Crystal  Symmetry  System  Method  Remark  Result
RhLuLa₂O₆  No. 14  -  HSE06  -  calculated band gap Eg 3.7 eV
ScPtSb(100) (F-43m) with a LaCuOS(001) (P4/nmm) overlayer  -  -  r²SCAN+rVV10 with HSE06 band edges  -  VBO (LaCuOS − ScPtSb) -1.23 eV; CBO (LaCuOS − ScPtSb) 0.85 eV
ZnInAlTe4  I-4  -  r2SCAN  -  density 5.18 g/cc; energy relative to competing phases -1 meV/atom; atomization energy per atom 2.91 eV atom⁻¹
Pd(111) on AlPO4(10−12) (berlinite structure)  -  -  r²SCAN+rVV10  -  interlayer distance at the interface 2.06 Å
CdYCaNaF₈  No. 119  (112) facet  r2SCAN  -  VBM depth below vacuum 8.6 eV
Bi₂AuBa₅O  No. 123  -  r²SCAN+rVV10  -  Ba–O nearest-neighbor distance 2.60 Å; Ba–Au nearest-neighbor distance 3.11 Å; Ba–Bi nearest-neighbor distance 3.64 Å
Tl2FePu3O12  C2/m  -  r2SCAN  -  magnetisation μ0M 0.38 T
amorphous As29Se71  -  -  r²SCAN+rVV10  a learned potential made the glass  density 4.345 g/cc; tensile modulus 14.133 GPa; mean number of nearest neighbours 2.287; average distance between bonded atoms 2.410 Å; energy of formation ΔEf 0.002 eV atom⁻¹
ScRh3Ga2  Cmmm  -  isotropic Eliashberg theory in r²SCAN  -  isotropic Eliashberg Tc 0.0 K
Ca4BiSbN  I4mm  -  r²SCAN+rVV10  -  reflectance at a wavelength of 450 nm 26 %; reflectance at a wavelength of 550 nm 17 %; reflectance at a wavelength of 633 nm 11 %; reflectance at a wavelength of 650 nm 9 %
CuK₃Cs₂Sb₂  No. 166  -  r²SCAN+rVV10  -  Cu–Sb nearest-neighbor distance 2.50 Å; K–Sb nearest-neighbor distance 3.50 Å; Cs–Cu nearest-neighbor distance 3.60 Å; NN K–K separation 3.77 Å
HfGdF₇  No. 4  -  HSE06  -  calculated minimum vertical gap between the valence and conduction bands 9.27 eV
BiSn₂LaO₆  No. 148  on the lattice of LaSn2TaO6  r2SCAN  -  calculated direct band gap 1.867 eV
Sn₄AgIr₃Ca₂  No. 115  -  r2SCAN  -  ΔHf -0.4 eV atom⁻¹
Zn₃Ir  No. 221  -  r2SCAN  -  magnetization M 0.0 μ_B/atom
BiSc0.75Y0.25O3/KTaO3 on NdScO3(001)  -  -  a dielectric-dependent hybrid with spin–orbit coupling  -  VBO (BiSc₀.₇₅Y₀.₂₅O₃ − KTaO₃) 0.693 eV; calculated band gap of BiSc₀.₇₅Y₀.₂₅O₃ 3.585 eV; calculated band gap of KTaO₃ 3.717 eV